DFT results

DFT (r2SCAN) predicts that Ca3CTe (space group #139) has a net magnetic moment of 0.00 μB/formula unit.
DFT (r2SCAN) predicts that AlCo3Mn2 (space group #65) has a net magnetic moment of 8.07 μB/formula unit.
r2SCAN+rVV10 gives As2Se2S (space group #12) a net magnetic moment of 0.00 μB/formula unit.
DFT (r2SCAN) gives Be2CuPt (space group #225) a net magnetic moment of 0.00 μB/formula unit.
DFT (r2SCAN) predicts that LuYAl2O6 (space group R3) has a net magnetic moment of 0.00 μB/formula unit.
DFT (r2SCAN) predicts that AlBe3CuO5 (space group #156) has a net magnetic moment of 0.00 μB/formula unit.
HSEsol gives WCoNi2Al4 (space group P4/mmm) (remark: another spin order may be lower) a net magnetic moment of 1.82 μB/formula unit.
r2SCAN+U+rVV10 gives Cs2Cu(SO4)2·6H2O (space group P21/c) (remark: the magnetic order is undecided) a net magnetic moment of 1.00 μB/formula unit.
r2SCAN+rVV10 gives Ce2GeCl2 (space group #164) a net magnetic moment of 2.0 μB/formula unit.
DFT (r2SCAN) gives MgRu2O5 (space group P21/c) a net magnetic moment of 0.00 μB/formula unit.
DFT (PBE) predicts that UB (space group #12) has a net magnetic moment of 0.00 μB/formula unit.
r2SCAN+U+rVV10 gives V2CrLi3O6 (space group #12) a net magnetic moment of 0.00 μB/formula unit.